Crystal; Space group; System; Theory; Remark; Heat of formation [eV/atom]
Tm6YS8; Fm-3m; -; r2SCAN meta-GGA; -; -2.30
double perovskite Sr2LuBiO6; -; -; DFT (PBEsol); -; -2.52
Zr2TlIn; P4/mmm; -; r2SCAN meta-GGA; -; -0.29
Mg2Ni3O8; R-3m; -; r2SCAN+U; -; -1.49
Mg4Ag4Bi3Sb; I4mm; -; HSE06 hybrid DFT; -; -0.20
TaMnRh6; P4/mmm; -; DFT-LDA; doubtful: it includes the strain energy of another functional's geometry; -0.30
TiSiC2; R3m; R3m-type order, 38% pairs of dissimilar atoms; DFT (PBEsol); -; -0.11
Ba2PdTiO5; P4/mmm; -; r2SCAN+rVV10; -; -2.78
ZnCo3Fe8O16; R3m; -; r2SCAN+U; -; -1.62
Rb3IrO4; I4/mmm; -; r2SCAN meta-GGA; -; -1.36
TaMo2Pt; P42/mmc; -; SCAN+rVV10; doubtful: it includes the strain energy of another functional's geometry; -0.32
Np5Ge4; P63/mcm; -; r2SCAN meta-GGA; -; -0.60
AgIrZn2; I-4m2; -; HSE06 hybrid DFT; doubtful: it includes the strain energy of another functional's geometry; -0.01
NaBa2AgTe2F2; P-4m2; -; HSE06 hybrid DFT; -; -2.28
V2RuAu; P4/nmm; -; r2SCAN meta-GGA; -; -0.22
Ag2CdGeS3Se; Cm; -; AM05; doubtful: it includes the strain energy of another functional's geometry; -0.28
PdAuNiSn2; P3m1; -; SCAN; doubtful: it includes the strain energy of another functional's geometry; -0.25
Cu2B2SSe3; C2; C2-type order, 42% pairs of dissimilar atoms; r2SCAN meta-GGA; -; -0.25
La2AgAl; P4/mmm; -; r2SCAN meta-GGA; -; -0.33
HfZrTa2V4Ge4; I4mm; -; BLYP; doubtful: it includes the strain energy of another functional's geometry; -0.33
ScMg3Pd12; P4/mmm; -; r2SCAN meta-GGA; -; -0.56
Ti2NSb; P63/mmc; -; r2SCAN+SOC; doubtful: it includes the strain energy of another functional's geometry; -1.16
Li2CaGeCl6; C2/c; -; r2SCAN+rVV10; -; -1.94
Cs3NaMn2I9; P-3m1; -; r2SCAN+U+rVV10; -; -1.23
La2Te4SeS; Amm2; -; r2SCAN+rVV10; -; -1.46
Y12Ni6Ge; Im-3; -; r2SCAN meta-GGA; -; -0.35
WVN; P2/m; -; r2SCAN meta-GGA; -; -0.56
Rb3Sc2Br9; P63/mmc; -; r2SCAN+rVV10; -; -2.02
MgB2Te4; I4/m; -; HSE06 hybrid DFT; -; -0.02
BaBiF5; C2/c; -; r2SCAN meta-GGA; -; -3.32
Ni2Cu3Ga8; R-3m; -; r2SCAN meta-GGA; -; -0.22
Mg2AuN; R-3m; -; r2SCAN meta-GGA; -; -0.66